ZrSiC2 (space group R3m, rhombohedral)
functional: SevenNet-l3i5 (machine-learned potential)
cell volume V (hexagonal axes, 12 atoms): 166.9 Å³

NaSbSTe (space group Pmm2, orthorhombic)
functional: PET-OMAD-S (machine-learned potential)
cell volume V: 306.6 Å³
number of formula units Z: 3

zinc platinum fluoride ZnPtF6 (space group P-31c, trigonal)
functional: HISS
cell volume V: 200.8 Å³
number of formula units Z: 2
volume per atom: 12.55 Å³

barium lutetium indium oxide BaLuInO4 (space group Pnma, orthorhombic)
functional: r2SCAN+rVV10
cell volume V: 402.6 Å³
number of formula units Z: 4
volume per atom: 14.38 Å³

Th2CN (space group I41/amd, tetragonal)
functional: DFT (PBE)
cell volume V (Z = 4): 293.9 Å³

w-boron nitride
functional: PBE+D3(BJ)-ATM
cell volume V: 23.58 Å³
number of atoms in the cell: 4

Ba3CaAu2O4Cl2 (space group Pm, monoclinic)
functional: DFT (PBEsol)
cell volume V: 281.1 Å³
number of formula units Z: 1

Cu2Sc2SeSTe2 (space group C2)
functional: r2SCAN+D3(BJ)-ATM
cell volume V: 346.7 Å³
number of formula units Z: 2

Mg3Ge2 (space group P43212)
functional: DFT (r2SCAN)
cell volume V (Z = 4): 392.6 Å³

NaInTe2 (space group R-3m)
functional: r2SCAN+rVV10
cell volume V (hexagonal axes): 356.6 Å³
number of formula units Z: 3

intermetallic Nb2Fe3Co (space group R-3m, rhombohedral)
functional: DFT (r2SCAN)
remark: doubtful
cell volume V (hexagonal axes, 18 atoms): 245.4 Å³
volume per atom: 13.63 Å³

MoAl3B8 (space group Fmmm)
functional: DFT (r2SCAN)
cell volume V: 408.0 Å³
number of formula units Z: 4

TlPbI3 (thallium lead triiodide) (space group Cmcm, orthorhombic)
functional: HSEsol
cell volume V (20 atoms): 803.2 Å³

intermetallic Sr3Hg (space group Cmcm, orthorhombic)
functional: DFT (r2SCAN)
cell volume V (Z = 4): 713.6 Å³
volume per atom: 44.60 Å³

lanthanum cobalt nitride LaCoN3 (space group P4bm, tetragonal)
functional: DFT (r2SCAN)
cell volume V (Z = 4): 236.6 Å³
volume per atom: 11.83 Å³

intermetallic Pt2Cu (space group Pnma, orthorhombic)
functional: r2SCAN+rVV10
cell volume V: 168.1 Å³
number of formula units Z: 4